Compound  Symmetry  System  Theory  Result
tetragonal Cu$_{2}$AgSbTe$_{4}$  No. 121  -  r²SCAN+rVV10  calculated density 6.20 g cm⁻³; signed distance to the hull of all other phases (positive above) 43 meV/atom; cohesive energy E$_{c}$ 3.08 eV/atom; total DOS at the Fermi energy 0.12 per eV per atom
monoclinic NpZnBaO$_{5}$  No. 15  -  r²SCAN  magnetization M 0.00 μB/atom
monoclinic Bi$_{2}$AcK$_{3}$S$_{6}$  No. 12  -  r²SCAN+rVV10  F$_{vib}$(50 K) 26 meV/atom; F$_{vib}$(100 K) 21 meV/atom; F$_{vib}$(200 K) -2 meV/atom; F$_{vib}$(298 K) -36 meV/atom; F$_{vib}$(600 K) -183 meV/atom; F$_{vib}$(1000 K) -438 meV/atom
monoclinic Ni$_{5}$Co  No. 10  +0.5% biaxial strain in the (100) plane  PBEsol+DMFT  largest screened d-shell local moment in the paramagnetic phase 1.202 μB; max. instantaneous d moment 1.728 μB; quasiparticle mass enhancement 2.449